| Formula | Space group | Case | Theory | Remark | Result |
|---|---|---|---|---|---|
| tetragonal Nb2Ni9Cu | P4/mmm | - | r2SCAN | - | E_form -0.17 eV/atom |
| Sr2SmSbO6 | P21/c | interstitial H, in the growth that favours it most | r2SCAN with HSE06 band edges | further charges may be stable | formation energy ΔEf with the Fermi level at the center of the bandgap 0.98 eV |
| MgCdZn2S4 | I-42m | (102) surface, ending in MgCdZn2S4 over MgCdZn2S4 | r2SCAN | - | half the trace of the surface stress tensor (tensile positive) 0.1 N/m |
| orthorhombic Sr2Al3Si4 | Cmce | - | r2SCAN | - | wavelength of the reflectance dip 490 nm; R at the reflectance dip 58 % |
| Ba3Er2O5Br2 | I4/mmm | - | HSE06 | 4f levels left out | computed bandgap energy 5.22 eV |
| tetragonal Ni2Pd2GeSi | P4mm | superlattice, 1/1 stacking | r2SCAN | - | E_form -0.39 eV/atom |
| Ti2NbCo3 | Imma | - | r2SCAN + spin-orbit coupling | - | orbital moment μL of Nb for spins parallel to the c axis -0.011 μB; Nb orbital magnetic moment (spin quantization axis along a) -0.010 μB |
| monoclinic TlCu3Se2 | C2/m | hole carriers | r2SCAN + spin-orbit coupling | The undoped crystal's own electrons and holes change the coefficient by 10 μV/K or more up to 10¹⁹ per cm³ at 300 K, up to 10²⁰ at 600 K and up to 10²⁰ at 900 K, and the second set's often at heavier doping and lower temperature too. Those values, of which some even have their sign reversed, hang on the gap, and on giving electrons and holes the same relaxation time. r2SCAN usually makes a gap too narrow. HSE06 gives these bands a gap of 0.62 eV | thermoelectric power at 600 K and a carrier density of 1e+18 cm⁻³ -77 uV/K; thermoelectric power at 600 K and a carrier density of 1e+19 cm⁻³ -10 uV/K; thermoelectric power at 600 K and a carrier density of 1e+20 cm⁻³ 203 uV/K; thermoelectric power at 600 K and a carrier density of 1e+21 cm⁻³ 93 uV/K |
| ReB2-type RuB2 | P63/mmc | - | r2SCAN | - | optical reflectivity R at 450 nm 41 %; optical reflectivity R at 550 nm 48 %; optical reflectivity R at 633 nm 48 %; optical reflectivity R at 650 nm 48 % |
| monoclinic ZrAu6In | C2/m | - | r2SCAN | - | In 5p orbital occupancy per atom 2.5; normalized first moment of the occupied In 5p projected density of states about EF -4.14 eV |
| Sr5(AsO4)3Cl apatite | - | - | r2SCAN | - | ω_max 882 cm^-1; average phonon wavenumber 332 cm^-1; Debye temperature θD from the average phonon frequency 637 K; widest gap in the phonon density of states 340 cm^-1; zero-point energy 61.7 meV/atom; specific isochoric heat capacity cv at T = 298 K 0.461 kJ/(kg K) |
| orthorhombic HfGeS3 | Pnma | - | r2SCAN, of the electrons alone, at long wavelengths | - | refr. index 2.683; Δn 0.452 |
| tetragonal SrAgZn | P4/nmm | - | r2SCAN | - | mean density of states in a window of roughly ±0.2 eV centred on EF 0.559 states/eV per atom; direction-averaged ωp 4.786 eV; intraband plasma frequency ωp (E ∥ ab) 5.503 eV; unscreened plasma frequency along c 2.853 eV; (ρλ)_avg over directions 15.22 10⁻¹⁶ Ω m²; ρλ perpendicular to the c-axis 11.77 10⁻¹⁶ Ω m² |
| trigonal Y2Mg3Pd4 | P-3m1 | - | r2SCAN | - | EFG Vzz (Y) 3.73 ×10²¹ V/m²; EFG asymmetry (Y) 0.00 |
| orthorhombic MgInH5 | Immm | - | HSE06 | - | volume 12.2 Å^3/atom |
| orthorhombic Bi2Se2S | Immm | hole carriers | r2SCAN + spin-orbit coupling | The undoped crystal's own electrons and holes change the coefficient by 10 μV/K or more up to 10¹⁹ per cm³ at 300 K, up to 10²⁰ at 600 K and up to 10²⁰ at 900 K, and the second set's often at heavier doping and lower temperature too. Those values, of which some even have their sign reversed, hang on the gap, and on giving electrons and holes the same relaxation time. r2SCAN usually makes a gap too narrow. HSE06 gives these bands a gap of 0.10 eV | maximum S²σ/τ at 300 K for abs(S) ≥ 100 μV/K 21 ×10¹⁰ W/(m K² s) |